First-principles data

Q: What does r2SCAN meta-GGA give for Fe2Ni6Rh (space group C2/m)?
A: The formation energy relative to the convex hull is 38 meV/atom, the cohesive energy (E_coh) is 4.83 eV/atom, the Fermi-level density of states is 0.70 per eV per atom, the Sommerfeld constant without mass enhancement is 14.85 mJ/(mol K²) and the theoretical density is 9.28 g/cc.

Q: What does r2SCAN meta-GGA give for NaMg(SO4)F·2H2O (space group P21/m)?
A: The heat capacity at constant volume (50 K) is 34 J/(mol K), the heat capacity at constant volume (100 K) is 88 J/(mol K), the heat capacity at constant volume (200 K) is 160 J/(mol K), the heat capacity at constant volume (298 K) is 204 J/(mol K), the heat capacity at constant volume (600 K) is 269 J/(mol K) and the heat capacity at constant volume (1000 K) is 301 J/(mol K).

Task: estimate the PBEsol+DMFT result for Al3Ni5 (space group Cmmm) ((100) plane strained biaxially by +2%, remaining dimensions unchanged).
Answer: coefficient of the T-linear term in the electronic heat capacity 14.792 mJ/(mol K²)

Q: What does r2SCAN meta-GGA give for Sc4GeP2 (space group Cmcm)?
A: The formation energy relative to the convex hull is 61 meV/atom, the cohesive energy (E_coh) is 5.10 eV/atom, the Fermi-level density of states is 0.41 per eV per atom, the Sommerfeld constant without mass enhancement is 6.86 mJ/(mol K²) and the theoretical density is 3.65 g/cc.

Task: estimate the PET-OMat, harmonic, at constant volume, on a structure that the potential relaxed and DFT didn't result for FMg2Se4V (space group P21/m).
Answer: constant-volume heat capacity CV at 298 K (MLIP, harmonic approximation) 176.8 J/(mol K)

Q: What does r2SCAN meta-GGA give for O7Rb6Si2 (space group P21/c)?
A: The S_vib at 50 K is 68 J/(mol K), the S_vib at 100 K is 176 J/(mol K), the S_vib at 200 K is 334 J/(mol K), the S_vib at 298 K is 446 J/(mol K), the S_vib at 600 K is 674 J/(mol K) and the S_vib at 1000 K is 856 J/(mol K).

Task: estimate the r2SCAN meta-GGA result for Ca3Ag2Al7 (space group R-3m).
Answer: heat capacity at constant volume (50 K) 65 J/(mol K), heat capacity at constant volume (100 K) 169 J/(mol K), heat capacity at constant volume (200 K) 253 J/(mol K), heat capacity at constant volume (298 K) 277 J/(mol K), heat capacity at constant volume (600 K) 294 J/(mol K) and heat capacity at constant volume (1000 K) 298 J/(mol K)

Task: estimate the r2SCAN meta-GGA result for AgPt9Zn2 (space group P4/mmm).
Answer: formation energy relative to the convex hull 23 meV/atom, cohesive energy (E_coh) 4.99 eV/atom, Fermi-level density of states 0.80 per eV per atom, Sommerfeld constant without mass enhancement 22.6 mJ/(mol K²), theoretical density 18.32 g/cc and formation enthalpy with spin-orbit coupling -0.222 eV/atom

Task: estimate the r2SCAN meta-GGA result for amorphous Fe0.73Zr0.13Si0.14 (remark: a learned potential made the glass).
Answer: vibrational entropy at 300 K 3.51 k_B per atom and zero-point vibrational energy 38.1 meV/atom

Q: What does r2SCAN meta-GGA give for Ta6C3N (space group R3)?
A: The formation energy relative to the convex hull is 74 meV/atom, the cohesive energy (E_coh) is 8.30 eV/atom, the Fermi-level density of states is 0.45 per eV per atom, the Sommerfeld constant without mass enhancement is 10.7 mJ/(mol K²), the theoretical density is 14.91 g/cc and the formation enthalpy with spin-orbit coupling is -0.764 eV/atom.

Task: estimate the r2SCAN meta-GGA result for Ag5F (space group Cm).
Answer: formation energy relative to the convex hull 91 meV/atom, cohesive energy (E_coh) 2.87 eV/atom, Fermi-level density of states 0.23 per eV per atom, Sommerfeld constant without mass enhancement 3.18 mJ/(mol K²) and theoretical density 9.41 g/cc

Q: What does a learned potential, harmonic, on a structure that the potential relaxed and DFT didn't give for BF2NO5S (space group P1)?
A: The edge ratio ν_high/ν_low of the lowest-lying vibrational band gap predicted by an ML potential (1 for a gapless spectrum) is 1.06, the zero-point energy from a machine-learned potential is 104.1 meV/atom and the S_vib (298 K, MLIP) is 195 J/(mol K).

Task: estimate the r2SCAN+rVV10 result for BiCa2Sb (space group R3m).
Answer: formation energy relative to the convex hull 82 meV/atom, cohesive energy (E_coh) 3.39 eV/atom, Fermi-level density of states 0.09 per eV per atom, Sommerfeld constant without mass enhancement 0.84 mJ/(mol K²), theoretical density 5.10 g/cc and formation enthalpy with spin-orbit coupling -0.944 eV/atom

Task: estimate the PBEsol+DMFT result for Br5IK2Mo (space group I4mm).
Answer: coefficient of the T-linear term in the electronic heat capacity 104.94 mJ/(mol K²)

Q: What does ab initio molecular dynamics (r2SCAN, at a learned potential's melting point) give for Hf2Zn3 (space group Cmcm)?
A: The ΔH_fus (AIMD) is 87.0 kJ/mol, the volume change on melting is 3.8 %, the AIMD crystal volume at the calculated melting temperature is 18.00 Å^3/atom, the AIMD liquid density at the calculated melting point is 9.83 g/cc, the liquid-phase diffusion constant ⟨D⟩ averaged over all atoms at the computed melting point, from DFT-MD is 0.7 10⁻⁵ cm²/s and the liquid-phase Fermi-level DOS from first-principles molecular dynamics at the computed melting point is 0.64 per eV and atom.

Task: estimate the PBEsol+DMFT result for CGaTi6 (space group R-3).
Answer: coefficient of the T-linear term in the electronic heat capacity 26.200 mJ/(mol K²)

Q: What does r2SCAN meta-GGA give for AgNSc3 (space group Pm-3m)?
A: The formation energy relative to the convex hull is 26 meV/atom, the cohesive energy (E_coh) is 4.95 eV/atom, the Fermi-level density of states is 0.70 per eV per atom, the Sommerfeld constant without mass enhancement is 8.20 mJ/(mol K²) and the theoretical density is 4.93 g/cc.

Q: What does PBEsol+DMFT give for Nb (niobium) (space group Fddd) ((010) biaxial strain, ε = -0.75%)?
A: The coefficient of the T-linear term in the electronic heat capacity is 2.885 mJ/(mol K²).
Experiment gives unstrained Nb (Im-3m) a Sommerfeld coefficient of 7.8 mJ/(mol K²) (normal state, critically selected value, low-temperature calorimetry).

Q: What does r2SCAN meta-GGA give for CuLuS2 (space group P3m1)?
A: The heat capacity at constant volume (50 K) is 29.6 J/(mol K), the heat capacity at constant volume (100 K) is 58.8 J/(mol K), the heat capacity at constant volume (200 K) is 84.4 J/(mol K), the heat capacity at constant volume (298 K) is 92.0 J/(mol K), the heat capacity at constant volume (600 K) is 97.6 J/(mol K) and the heat capacity at constant volume (1000 K) is 99.2 J/(mol K).

Q: What does r2SCAN meta-GGA give for Pd3Pt4V (space group C2/m)?
A: The formation energy relative to the convex hull is 1 meV/atom, the cohesive energy (E_coh) is 5.25 eV/atom, the Fermi-level density of states is 0.84 per eV per atom, the Sommerfeld constant without mass enhancement is 15.84 mJ/(mol K²), the theoretical density is 16.19 g/cc and the formation enthalpy with spin-orbit coupling is -0.285 eV/atom.

Q: What does r2SCAN meta-GGA give for Rh9Ta2Zn (space group P4/mmm)?
A: The formation energy relative to the convex hull is 21 meV/atom, the cohesive energy (E_coh) is 6.01 eV/atom, the Fermi-level density of states is 0.68 per eV per atom, the Sommerfeld constant without mass enhancement is 19.2 mJ/(mol K²), the theoretical density is 13.18 g/cc and the formation enthalpy with spin-orbit coupling is -0.483 eV/atom.

Q: What does r2SCAN+rVV10 give for Rb3Ce3CrSe8 (space group R-3m)?
A: The formation energy relative to the convex hull is 72 meV/atom, the cohesive energy (E_coh) is 4.42 eV/atom, the Fermi-level density of states is 0.93 per eV per atom, the Sommerfeld constant without mass enhancement is 32.7 mJ/(mol K²) and the theoretical density is 4.64 g/cc.

Q: What does r2SCAN+rVV10 give for CH4S (space group C2/c)?
A: The formation energy relative to the convex hull is 71 meV/atom, the cohesive energy (E_coh) is 3.50 eV/atom, the Fermi-level density of states is 0.07 per eV per atom, the Sommerfeld constant without mass enhancement is 1.02 mJ/(mol K²) and the theoretical density is 1.21 g/cc.

Task: estimate the PBEsol+DMFT result for Pt3S4Se6V2 (space group P3m1).
Answer: coefficient of the T-linear term in the electronic heat capacity 113.31 mJ/(mol K²)